DFT results

With r2SCAN, we obtain for AuV (C2/m) (remark: metallic, and in good metals electrons carry most of the heat) a ratio of bulk modulus to shear modulus of 3.27, a longitudinal sound velocity of 3.82 km/s, a transverse elastic wave velocity v$_t$ of 1.78 km/s, an average acoustic velocity of 2.00 km/s, a Debye temperature of 237 K and a minimum phonon thermal conductivity of 0.65 W/m·K.
Calculations on MnFeF5 (C2/c) with r2SCAN+U yield a ratio of bulk modulus to shear modulus of 2.65, a longitudinal sound velocity of 5.81 km/s, a transverse elastic wave velocity v$_t$ of 2.91 km/s, an average acoustic velocity of 3.26 km/s, a Debye temperature of 411 K and a minimum phonon thermal conductivity of 1.2 W/m·K.
Calculations on Au$_3$Zn$_7$ (C2/m) with r2SCAN (remark: metallic, and in good metals electrons carry most of the heat) yield a ratio of bulk modulus to shear modulus of 4.44, a longitudinal sound velocity of 3.61 km/s, a transverse elastic wave velocity v$_t$ of 1.50 km/s, an average acoustic velocity of 1.70 km/s, a Debye temperature of 205 K and a minimum phonon thermal conductivity of 0.61 W/m·K.
With r2SCAN, we obtain for B$_4$Co$_4$La (P4$_2$/n) (remark: metallic, and in good metals electrons carry most of the heat) a ratio of bulk modulus to shear modulus of 1.83, a longitudinal sound velocity of 7.16 km/s, a transverse elastic wave velocity v$_t$ of 4.03 km/s, an average acoustic velocity of 4.48 km/s, a Debye temperature of 609 K and a minimum phonon thermal conductivity of 1.8 W/m·K.
With r2SCAN+rVV10, we obtain for Ca2YMgTe4 (P2/m) (remark: metallic, and in good metals electrons carry most of the heat) a ratio of bulk modulus to shear modulus of 1.73, a longitudinal sound velocity of 4.18 km/s, a transverse elastic wave velocity v$_t$ of 2.39 km/s, an average acoustic velocity of 2.66 km/s, a Debye temperature of 256 K and a minimum phonon thermal conductivity of 0.52 W/m·K.
Calculations on Co$_4$Ni$_3$ (P6$_3$/m) with r2SCAN (remark: metallic, and in good metals electrons carry most of the heat) yield a ratio of bulk modulus to shear modulus of 2.22, a longitudinal sound velocity of 6.23 km/s, a transverse elastic wave velocity v$_t$ of 3.31 km/s, an average acoustic velocity of 3.70 km/s, a Debye temperature of 501 K and a minimum phonon thermal conductivity of 1.5 W/m·K.
Calculations on CaS$_3$Sr$_2$ (P$\bar{3}$m1) with r2SCAN+rVV10 yield a ratio of bulk modulus to shear modulus of 1.50, a longitudinal sound velocity of 5.67 km/s, a transverse elastic wave velocity v$_t$ of 3.37 km/s, an average acoustic velocity of 3.73 km/s, a Debye temperature of 377 K and a minimum phonon thermal conductivity of 0.79 W/m·K.
Calculations on B$_2$MnRh$_5$ (Immm) with r2SCAN (remark: metallic, and in good metals electrons carry most of the heat) yield a ratio of bulk modulus to shear modulus of 2.55, a longitudinal sound velocity of 5.80 km/s, a transverse elastic wave velocity v$_t$ of 2.94 km/s, an average acoustic velocity of 3.30 km/s, a Debye temperature of 426 K and a minimum phonon thermal conductivity of 1.2 W/m·K.
With r2SCAN, we obtain for Mg$_9$Sc$_2$Sr (R$\bar{3}$m) (remark: metallic, and in good metals electrons carry most of the heat) a ratio of bulk modulus to shear modulus of 1.44, a longitudinal sound velocity of 5.89 km/s, a transverse elastic wave velocity v$_t$ of 3.53 km/s, an average acoustic velocity of 3.91 km/s, a Debye temperature of 396 K and a minimum phonon thermal conductivity of 0.83 W/m·K.
With r2SCAN, we obtain for orthorhombic disilver chromate a ratio of bulk modulus to shear modulus of 6.08, a longitudinal sound velocity of 3.73 km/s, a transverse elastic wave velocity v$_t$ of 1.37 km/s, an average acoustic velocity of 1.56 km/s, a Debye temperature of 194 K and a minimum phonon thermal conductivity of 0.63 W/m·K.
Calculations on Ir$_3$La$_2$Ni (R$\bar{3}$m) with r2SCAN (remark: metallic, and in good metals electrons carry most of the heat) yield a ratio of bulk modulus to shear modulus of 3.00, a longitudinal sound velocity of 4.18 km/s, a transverse elastic wave velocity v$_t$ of 2.01 km/s, an average acoustic velocity of 2.26 km/s, a Debye temperature of 255 K and a minimum phonon thermal conductivity of 0.66 W/m·K.
With r2SCAN+rVV10, we obtain for P$_{12}$Sn$_3$Sr$_{14}$ (R3) a ratio of bulk modulus to shear modulus of 1.60, a longitudinal sound velocity of 4.56 km/s, a transverse elastic wave velocity v$_t$ of 2.66 km/s, an average acoustic velocity of 2.95 km/s, a Debye temperature of 291 K and a minimum phonon thermal conductivity of 0.60 W/m·K.
Calculations on BrCsF$_3$Sb (P$\bar{1}$) with r2SCAN yield a ratio of bulk modulus to shear modulus of 2.20, a longitudinal sound velocity of 2.38 km/s, a transverse elastic wave velocity v$_t$ of 1.27 km/s, an average acoustic velocity of 1.42 km/s, a Debye temperature of 144 K and a minimum phonon thermal conductivity of 0.32 W/m·K.
With r2SCAN, we obtain for FeP$_6$Si (C2/m) a ratio of bulk modulus to shear modulus of 1.24, a longitudinal sound velocity of 8.66 km/s, a transverse elastic wave velocity v$_t$ of 5.40 km/s, an average acoustic velocity of 5.95 km/s, a Debye temperature of 712 K and a minimum phonon thermal conductivity of 1.8 W/m·K.
With r2SCAN+rVV10, we obtain for Bi$_3$InS$_6$ (P2$_1$/m) a ratio of bulk modulus to shear modulus of 1.75, a longitudinal sound velocity of 3.15 km/s, a transverse elastic wave velocity v$_t$ of 1.79 km/s, an average acoustic velocity of 1.99 km/s, a Debye temperature of 204 K and a minimum phonon thermal conductivity of 0.44 W/m·K.
With r2SCAN+U, we obtain for Bi$_3$Fe$_3$O$_{12}$SrTi (R3) a ratio of bulk modulus to shear modulus of 2.22, a longitudinal sound velocity of 5.00 km/s, a transverse elastic wave velocity v$_t$ of 2.65 km/s, an average acoustic velocity of 2.96 km/s, a Debye temperature of 381 K and a minimum phonon thermal conductivity of 1.1 W/m·K.